Simulation summary

Task: estimate the HSE result for monoclinic Tl3NpV2S6 in C2/m, monoclinic.
Answer: theoretical band gap E_g 1.05 eV